Simulation summary

| crystal | symmetry | case | functional | result |
|---|---|---|---|---|
| B2 AuZn(110) surface | - | top layer AuZn, then AuZn | r2SCAN | out-of-plane displacement of outer gold atoms (positive away from the slab centre) 0.00 Å; out-of-plane displacement of outer zinc atoms (positive away from the slab centre) 0.04 Å |
| LaCuOSe | P4/nmm | (102) surface, ending in CuO over Se | r2SCAN | out-of-plane displacement of outer copper atoms (positive away from the slab centre) -0.62 Å; out-of-plane displacement of outer oxygen atoms (positive away from the slab centre) -0.04 Å |
| alpha-PbAlO(BO3) | - | (101) surface, top layer O, then B, Pb, 2 O, Pb and O | r2SCAN | out-of-plane displacement of outer oxygen atoms (positive away from the slab centre) -0.93 Å |
| B2 YbCd(110) surface | - | top layer YbCd, then YbCd | r2SCAN | out-of-plane displacement of outer cadmium atoms (positive away from the slab centre) -0.10 Å; out-of-plane displacement of outer ytterbium atoms (positive away from the slab centre) 0.02 Å |